Simulation summary

Na4ClF3 (Pm-3m) by BLYP (remark: doubtful: the cell and its end members may not have kept one structure) -> enthalpy of mixing ΔH_mix from the Fm-3m end members NaCl and NaF 119.3 meV atom⁻¹